Computed values

AgAu5Bi (space group P4/mmm)
functional: DFT (r2SCAN)
absorption of a small sphere in water (400 to 700 nm): 21 μm²/μm³
absorption of a small sphere in water (700 to 1350 nm): 2.9 μm²/μm³

La2ScPd4Si3 (space group P-4m2)
functional: DFT (r2SCAN)
absorption of a small sphere in water (400 to 700 nm): 20 μm²/μm³
absorption of a small sphere in water (700 to 1350 nm): 7.9 μm²/μm³

Pt3Sn2Ge2 (space group C2/m)
functional: DFT (r2SCAN)
absorption of a small sphere in water (400 to 700 nm): 15 μm²/μm³
absorption of a small sphere in water (700 to 1350 nm): 4.6 μm²/μm³

HfPt7Si2 (space group I4/mmm)
functional: DFT (r2SCAN)
absorption of a small sphere in water (400 to 700 nm): 9.9 μm²/μm³
absorption of a small sphere in water (700 to 1350 nm): 4.8 μm²/μm³

SrPt4Ge2 (space group P4_2/mnm)
functional: DFT (r2SCAN)
absorption of a small sphere in water (400 to 700 nm): 17 μm²/μm³
absorption of a small sphere in water (700 to 1350 nm): 5.1 μm²/μm³

La4MgZn2 (space group R-3m)
functional: DFT (r2SCAN)
absorption of a small sphere in water (400 to 700 nm): 19 μm²/μm³
absorption of a small sphere in water (700 to 1350 nm): 5.8 μm²/μm³

La7Co2In3 (space group Cmmm)
functional: DFT (r2SCAN)
absorption of a small sphere in water (400 to 700 nm): 17 μm²/μm³
absorption of a small sphere in water (700 to 1350 nm): 5.0 μm²/μm³

LaCu4Ge2 (space group Cmmm)
functional: DFT (r2SCAN)
absorption of a small sphere in water (400 to 700 nm): 20 μm²/μm³
absorption of a small sphere in water (700 to 1350 nm): 6.5 μm²/μm³

La4BiPTe2 (space group P2/m)
functional: r2SCAN+rVV10
absorption of a small sphere in water (400 to 700 nm): 9.3 μm²/μm³
absorption of a small sphere in water (700 to 1350 nm): 13 μm²/μm³

Mn2NiAl (space group I-4m2)
functional: DFT (r2SCAN)
absorption of a small sphere in water (400 to 700 nm): 11 μm²/μm³
absorption of a small sphere in water (700 to 1350 nm): 4.2 μm²/μm³

PuNi2Si2 (space group I4/mmm)
functional: DFT (r2SCAN)
absorption of a small sphere in water (400 to 700 nm): 19 μm²/μm³
absorption of a small sphere in water (700 to 1350 nm): 6.7 μm²/μm³

LaMn2Ni3 (space group P6/mmm)
functional: DFT (r2SCAN)
absorption of a small sphere in water (400 to 700 nm): 15 μm²/μm³
absorption of a small sphere in water (700 to 1350 nm): 4.8 μm²/μm³

CaMgCu4 (space group F-43m)
functional: DFT (r2SCAN)
absorption of a small sphere in water (400 to 700 nm): 28 μm²/μm³
absorption of a small sphere in water (700 to 1350 nm): 3.8 μm²/μm³

La3Ge2Si4 (space group C2/m)
functional: DFT (r2SCAN)
absorption of a small sphere in water (400 to 700 nm): 17 μm²/μm³
absorption of a small sphere in water (700 to 1350 nm): 4.9 μm²/μm³

Pd5Ag2Au5 (space group C2/m)
functional: DFT (r2SCAN)
absorption of a small sphere in water (400 to 700 nm): 20 μm²/μm³
absorption of a small sphere in water (700 to 1350 nm): 5.4 μm²/μm³

Pt7Ga3 (space group C2/m)
functional: DFT (r2SCAN)
absorption of a small sphere in water (400 to 700 nm): 14 μm²/μm³
absorption of a small sphere in water (700 to 1350 nm): 4.1 μm²/μm³

NdScSi (space group I4/mmm)
functional: DFT (r2SCAN)
absorption of a small sphere in water (400 to 700 nm): 17 μm²/μm³
absorption of a small sphere in water (700 to 1350 nm): 4.5 μm²/μm³

Mg5Ni (space group C2/m)
functional: DFT (r2SCAN)
absorption of a small sphere in water (400 to 700 nm): 9.4 μm²/μm³
absorption of a small sphere in water (700 to 1350 nm): 3.2 μm²/μm³

YPtZn3 (space group P2_1/m)
functional: DFT (r2SCAN)
absorption of a small sphere in water (400 to 700 nm): 19 μm²/μm³
absorption of a small sphere in water (700 to 1350 nm): 4.1 μm²/μm³

BaSc2Pt2 (space group I4/mmm)
functional: DFT (r2SCAN)
absorption of a small sphere in water (400 to 700 nm): 24 μm²/μm³
absorption of a small sphere in water (700 to 1350 nm): 5.8 μm²/μm³

Ca4MgAu (space group C2/c)
functional: DFT (r2SCAN)
absorption of a small sphere in water (400 to 700 nm): 62 μm²/μm³
absorption of a small sphere in water (700 to 1350 nm): 4.2 μm²/μm³

Y2InAs (space group Cmcm)
functional: r2SCAN+rVV10
absorption of a small sphere in water (400 to 700 nm): 14 μm²/μm³
absorption of a small sphere in water (700 to 1350 nm): 7.8 μm²/μm³

BaIrInGe (space group P4/nmm)
functional: DFT (r2SCAN)
absorption of a small sphere in water (400 to 700 nm): 25 μm²/μm³
absorption of a small sphere in water (700 to 1350 nm): 6.8 μm²/μm³

Sr4PtAu (space group P4/mmm)
functional: DFT (r2SCAN)
absorption of a small sphere in water (400 to 700 nm): 51 μm²/μm³
absorption of a small sphere in water (700 to 1350 nm): 5.7 μm²/μm³